At the HSE06 level, ZnAl2O4 spinel (Fd-3m) (+2.4% biaxial strain in the (111) plane) shows a calculated minimum direct band gap of 5.425 eV, a harmonic mean of the directional hole effective masses of 0.901 m_e, an E(ε) − E(0) of 15.12 meV per atom and a mean in-plane stress (negative in compression) of 10.39 GPa.
At the r²SCAN+rVV10 level, Fm-3m NiSi2(111) on P63/mmc MoSe2(0001) shows a shortest nearest-neighbor distance across the interface of 3.15 Å and an interface dipole (ID) of 0.12 eV.
At the r²SCAN level, SrCu₂Sb₂ (No. 139) shows a ρ × λ (worst axis) of 28.0 ×10⁻¹⁶ Ω m².
At the r²SCAN level, a-Zn₀.₇₂Al₀.₂₈O₁.₁₄ (remark: a learned potential made the glass) shows a total dielectric constant (electronic + ionic) of 10.764.